PET-OMAD-S (machine-learned potential) run on tetragonal Cu₂AgVTe₄ [P4̄2m] finished: conventional cell volume = 213.1 Å³, number of formula units Z = 1
r²SCAN run on tetragonal Ta₃Ga₂ [P4/mbm] finished: cell volume (Z = 2) = 164.2 Å³
r²SCAN run on rhombohedral HfAu₄Zn₂ [R3̄m] finished: unit-cell volume (hexagonal axes) = 371.3 Å³, number of atoms in the cell = 21, volume per atom = 17.68 Å³
PET-MAD-S 1.6 (machine-learned potential) run on monoclinic Zr₂TiN₃ [P2₁/m] finished: volume of the conventional unit cell (12 atoms) = 135.8 Å³